Calculated properties

Ta4FeAs (P4/mcc, no. 124) | r²SCAN | density: 14.5 g/cc
ordered Mo0.5W0.5O2 (P4/mmm, no. 123) | r²SCAN | density: 9.523 g/cc | average distance from each atom to its closest neighbor: 2.134 Å | average nearest-neighbor distance around Mo (CN = 8): 2.137 Å | average nearest-neighbor distance around W (CN = 8): 2.133 Å
non-crystalline Ge17.3Zn12.8Ti7.5O62.4 | r²SCAN+rVV10 (remark: a learned potential made the glass) | density: 4.642 g/cc | Young's modulus: 87.515 GPa | average cation CN: 4.655 | avg. bond length: 1.892 Å | energy of formation ΔE_f: -2.049 eV atom⁻¹
NdSm4N5 (I4) | r²SCAN (remark: 4f levels left out) | density: 8.29 g/cc